First-principles data

Formula & Functional & Remark & Cahill-Pohl minimum thermal conductivity at 300 K [W/(m K)] & Cahill-Pohl minimum thermal conductivity at high temperature [W/(m K)] & Longitudinal speed of sound [km/s] & Transverse speed of sound [km/s] \\
\hline
non-crystalline GeSbS (atomic ratio Ge:Sb:S = 27:38:35) & r2SCAN+rVV10 & a learned potential made the glass; its conductivities tend to be high & 0.36 & 0.37 & 2.85 & 1.60 \\
non-crystalline Zn30.9Al15.2O53.8 & r2SCAN+rVV10 & a learned potential made the glass & 1.0 & 1.2 & 5.54 & 2.81 \\
non-crystalline Hf30.2Y3.7O66 & r2SCAN+rVV10 & a learned potential made the glass & 0.92 & 1.0 & 4.82 & 2.50 \\
non-crystalline Ta17.4Ba6.4Ga5.7Ge4O66.5 & r2SCAN+rVV10 & a learned potential made the glass & 0.70 & 0.75 & 3.93 & 2.08 \\
amorphous Ge49Te29Se22 & r2SCAN+rVV10 & a learned potential made the glass; its conductivities tend to be high & 0.33 & 0.34 & 2.67 & 1.49 \\
non-crystalline Si–Sr–O–N (36.9 at.% Si, 1.9 at.% Sr, 31.8 at.% O and 29.3 at.% N) & r2SCAN+rVV10 & a learned potential made the glass & 1.3 & 1.8 & 7.92 & 4.58 \\
non-crystalline Si24.2P5.1Mg4.8O65.9 & r2SCAN+rVV10 & a learned potential made the glass & 1.0 & 1.2 & 5.64 & 3.34 \\
amorphous Hf69Lu24Zr7 oxide & r2SCAN+rVV10 & a learned potential made the glass & 0.86 & 0.94 & 4.55 & 2.38 \\
amorphous Si80Ca20 oxynitride with 44% N & r2SCAN+rVV10 & a learned potential made the glass & 1.3 & 1.6 & 7.50 & 4.27 \\
non-crystalline SbSe (atomic ratio Sb:Se = 15:85) & r2SCAN+rVV10 & a learned potential made the glass; its conductivities tend to be high & 0.23 & 0.23 & 2.02 & 1.06 \\
non-crystalline GeAsSe (atomic ratio Ge:As:Se = 14:16:70) & r2SCAN+rVV10 & a learned potential made the glass; its conductivities tend to be high & 0.24 & 0.25 & 2.10 & 1.10 \\
non-crystalline La21.8Si11.1Zr4.1O63 & r2SCAN+rVV10 & a learned potential made the glass & 0.79 & 0.86 & 4.70 & 2.34 \\
non-crystalline In23.7Ge6.9Sn5Zn2.7O61.8 & r2SCAN+rVV10 & a learned potential made the glass & 0.90 & 1.0 & 4.96 & 2.47 \\